{"formula": "SrCa3Mn2O8", "sg": "P4mm", "xc": "r²SCAN", "magnetic moment [μB/formula unit]": 0.00}
{"formula": "ThNpO4", "sg": "P4/mmm", "xc": "r2SCAN+U", "remark": "the magnetic order is undecided", "magnetic moment per formula unit [μB]": 3.0}
{"formula": "GeS2", "sg": "Pmc21", "xc": "GGA-PBE", "total magnetic moment per formula unit [μB]": 0.00}
{"formula": "SiAs2Te4", "sg": "R-3m", "xc": "r2SCAN+rVV10", "magnetic moment per formula unit [μB]": 0.00}
{"formula": "CsRb3Os2O8", "sg": "P-3m1", "xc": "r²SCAN", "magnetic moment [μB per formula unit]": 0.00}
{"formula": "PmLuO3", "sg": "Cm", "xc": "GGA-PBEsol", "remark": "4f moments left out", "magnetic moment per formula unit [μB]": 0.00}
{"formula": "CsAgRuBrCl5", "sg": "P1", "xc": "GGA-PBEsol", "remark": "another spin order may be lower", "total magnetic moment [μB per formula unit]": 2.00}
{"formula": "Mg3Si2", "sg": "R-3c", "xc": "r²SCAN", "net magnetic moment [μB per formula unit]": 0.00}
{"formula": "Ni2CuB", "sg": "Pnma", "xc": "r²SCAN", "magnetic moment [μB per formula unit]": 0.00}
{"formula": "CrNbVN3", "sg": "P-62c", "xc": "revPBE", "remark": "another spin order may be lower", "net moment per formula unit [μB]": 1.34}
{"formula": "Ba2Lu6S11", "sg": "C2/m", "xc": "r2SCAN+rVV10", "total spin moment [μB per formula unit]": 0.00}
{"formula": "Hf2TaC2N", "sg": "P3m1", "xc": "r²SCAN", "magnetic moment per formula unit [μB]": 0.00}